tetragonal LaIrIn5 [P4/mmm] | r2SCAN | Drude plasma frequency 4.7 eV | root-mean-square Fermi velocity 0.81 ×10⁶ m/s | Fermi-level density of states g(E_F) summed over spin 0.32 per eV per atom | electron-phonon coupling strength 0.29 | transport e-ph coupling strength (λ_tr) 0.29 | phonon energy at which the cumulative transport electron-phonon coupling reaches half its total 11 meV